Calculated properties

Li2PtIn (F-43m) | PBEsol+SOC | RMS Fermi speed: 0.88 ×10⁶ m/s | logarithmic average phonon frequency ω_log: 10 meV | Allen–Dynes root-mean-square phonon frequency ω2: 20 meV | product λ⟨ω²⟩ of electron-phonon coupling strength and mean-square phonon energy: 160 meV² | phonon energy at 50% of the integrated e-ph coupling strength λ: 7.3 meV | high-energy cut-off of the phonon spectrum: 49 meV